First-principles data

compound; symmetry; system; method; remark; ΔE with respect to the FM-initialized state [meV per V atom]
HfVSe4; P21/m; no spin; r²SCAN+D3(BJ); doubtful: it includes the strain energy of another functional's geometry; 276.2